DFT results

SG4 gives Mg2ScSn (P4/mmm, No. 123) (-1.2% biaxial strain in the (001) plane) a lowest optical phonon at the zone centre (negative if imaginary) of 144.4 cm⁻¹.
PET-OMat-S+D3(BJ) (machine-learned potential) predicts that C2Cl4S2 (P21/c) (at 6 GPa) has a lowest optical phonon at the zone centre (negative if imaginary) of 61.31 cm⁻¹.
GGA-PBEsol gives RbKAuP (P21/m, No. 11) a lowest optical phonon at the zone centre (negative if imaginary) of 41.83 cm⁻¹.
GGA-PBEsol predicts that InAl2PSb2 (P3m1, No. 156) has a lowest optical phonon at the zone centre (negative if imaginary) of 35.30 cm⁻¹, a mean lattice thermal conductivity at 300 K of 10.49 W/(m K), a lattice thermal conductivity across the c axis at 300 K of 12.22 W/(m K), a lattice thermal conductivity along the c axis at 300 K of 7.042 W/(m K) and a mean lattice thermal conductivity at 300 K with a single isotope of each element of 10.56 W/(m K).
r²SCAN predicts that NaInBr4 (I-4, No. 82) has a lowest optical phonon at the zone centre (negative if imaginary) of 31.24 cm⁻¹, a mean electronic relative permittivity of 2.652, a long-wavelength refractive index (mean over directions) of 1.628 and a birefringence (extraordinary less ordinary index) of -0.024.
r²SCAN gives AlSn3Cu2 (Fmm2, No. 42) a lowest optical phonon at the zone centre (negative if imaginary) of 68.30 cm⁻¹.
r2SCAN+D3(BJ) gives BiTeS2 (C2, No. 5) a lowest optical phonon at the zone centre (negative if imaginary) of 31.70 cm⁻¹.
PET-MAD-S 1.6 (machine-learned potential) predicts that RbCdYF6 (P312) has a lowest optical phonon at the zone centre (negative if imaginary) of 69.40 cm⁻¹.
PET-MAD-S 1.6 (machine-learned potential) predicts that Ca2AgCuP2 (P-6m2, No. 187) has a lowest optical phonon at the zone centre (negative if imaginary) of 75.87 cm⁻¹.
HSE gives Mn5Fe (P-62m, No. 189) (+3.38% shear strain between [11-20] and [1-100]) a lowest optical phonon at the zone centre (negative if imaginary) of -749.4 cm⁻¹.
r²SCAN gives BiRhF6 (R-3, No. 148) a lowest optical phonon at the zone centre (negative if imaginary) of 120.1 cm⁻¹, a mean electronic relative permittivity of 3.334 and a long-wavelength refractive index (mean over directions) of 1.826.
SOGGA predicts that cubic magnesium fluorozirconate has a lowest optical phonon at the zone centre (negative if imaginary) of 25.26 cm⁻¹, a mean electronic relative permittivity of 2.027, a long-wavelength refractive index (mean over directions) of 1.424 and a birefringence (extraordinary less ordinary index) of 0.000.
PET-OMat-S (machine-learned potential) predicts that HgBe3S3Se (Pmm2, No. 25) has a lowest optical phonon at the zone centre (negative if imaginary) of 40.31 cm⁻¹.
HISS gives BaCo2Sb2 (I4/mmm, No. 139) (remark: doubtful: it relaxed to a cell whose proportions differ from the given one's by over 8%) a lowest optical phonon at the zone centre (negative if imaginary) of -60.10 cm⁻¹.
GGA-PBEsol predicts that Sc3YAl2N6 (P-3m1, No. 164) has a lowest optical phonon at the zone centre (negative if imaginary) of 96.25 cm⁻¹.
r²SCAN gives Pd5Ge (C2/m, No. 12) (on the lattice of Cu5Ge) a lowest optical phonon at the zone centre (negative if imaginary) of 126.7 cm⁻¹.